Computed values

Calculations on NaBiO2 in C2/m with DFT-LDA yield a unit cell volume (Z = 4) of 260.8 Å³.